With r2SCAN shifted to the HSE06 gap, we obtain for AgRhF₄ (silver rhodium fluoride) (space group C2/c) a refractive index at 589 nm (along b) of 1.82, a refractive index at 589 nm (at 59° from c) of 1.84 and a refractive index at 589 nm (at 21° from a) of 1.97.
Calculations on Na₄CeY₃S₈ (sodium cerium yttrium sulfide) (space group R-3m) with r2SCAN shifted to the HSE06 gap yield a refractive index at 589 nm (across c) of 2.14 and a refractive index at 589 nm (along c) of 2.03.
With r2SCAN+U shifted to the HSE06 gap, we obtain for W₂Ni₂CaSr₃O₁₂ (space group P1) a refractive index at 589 nm (at 48° from b) of 2.19, a refractive index at 589 nm (at 33° from c) of 2.19 and a refractive index at 589 nm (at 34° from a) of 2.20.
Calculations on ordered SnSe₀.₅S₁.₅ (space group Pmn2₁) with r2SCAN+rVV10 shifted to the HSE06 gap yield a refractive index at 589 nm (along a) of 3.08, a refractive index at 589 nm (along b) of 3.04 and a refractive index at 589 nm (along c) of 2.95.
With r2SCAN+rVV10 shifted to the HSE06 gap, we obtain for Ag₂RbPSe₂S₂ (space group C2) a refractive index at 589 nm (at 12° from a) of 2.47, a refractive index at 589 nm (along b) of 2.64 and a refractive index at 589 nm (at 25° from c) of 2.69.
With r2SCAN shifted to the HSE06 gap, we obtain for ZnAgPS₄ (space group I-4) a refractive index at 589 nm (across c) of 2.43 and a refractive index at 589 nm (along c) of 2.38.
Calculations on CsSbP₂O₈ (space group P-3) with r2SCAN shifted to the HSE06 gap yield a refractive index at 589 nm (across c) of 1.62 and a refractive index at 589 nm (along c) of 1.67.
With r2SCAN shifted to the HSE06 gap, we obtain for KBa₂IrO₄ (potassium barium iridium oxide) (space group I4/mmm) a refractive index at 589 nm (across c) of 2.22 and a refractive index at 589 nm (along c) of 2.05.
With r2SCAN shifted to the HSE06 gap, we obtain for La₂TiS₅ (lanthanum titanium sulfide) (space group Pnma) a refractive index at 589 nm (along a) of 3.38, a refractive index at 589 nm (along b) of 3.67 and a refractive index at 589 nm (along c) of 3.45.
With r2SCAN shifted to the HSE06 gap, we obtain for InNaP₂S₇ (space group C2) a refractive index at 589 nm (nearly perpendicular to the ab plane) of 2.22, a refractive index at 589 nm (along b) of 2.30 and a refractive index at 589 nm (at 6° from a) of 2.35.
With r2SCAN+U+rVV10 shifted to the HSE06 gap, we obtain for CoTeO₄ (space group P2/m) a refractive index at 589 nm (nearly perpendicular to the bc plane) of 1.88, a refractive index at 589 nm (along b) of 2.13 and a refractive index at 589 nm (at 4° from c) of 2.16.
With r2SCAN+rVV10 shifted to the HSE06 gap, we obtain for K₆OBr₂Cl₂ (space group C2/m) a refractive index at 589 nm (along b) of 1.57, a refractive index at 589 nm (nearly perpendicular to the bc plane) of 1.58 and a refractive index at 589 nm (at 7° from c) of 1.59.